Calculations on the La-Au-Zn compound La3Au4Zn2 [Amm2, #38] with r²SCAN yield an elastic constant C11 of 101 GPa, an elastic constant C12 of 73.4 GPa, an elastic constant C13 of 68.5 GPa, an elastic constant C22 of 109 GPa, an elastic constant C23 of 63.0 GPa and an elastic constant C33 of 94.7 GPa. With r²SCAN, we obtain for RbEu(SeO4)2 [C2/m, #12] an elastic constant C11 of 20.4 GPa, an elastic constant C12 of 10.3 GPa, an elastic constant C13 of 6.3 GPa, an elastic constant C22 of 71.3 GPa, an elastic constant C23 of 21.1 GPa and an elastic constant C33 of 34.0 GPa. With r²SCAN, we obtain for the Hf-V-Ga compound Hf2V3Ga [R-3m, #166] an elastic constant C11 of 161 GPa, an elastic constant C12 of 75.8 GPa, an elastic constant C13 of 84.8 GPa, an elastic constant C33 of 248 GPa, an elastic constant C44 of 69.2 GPa and an elastic constant C14 of 15.6 GPa. With r²SCAN, we obtain for KNa2P3O9 [P-1, #2] an elastic constant C45 of 0.6 GPa, an elastic constant C46 of 3.8 GPa and an elastic constant C56 of 3.7 GPa.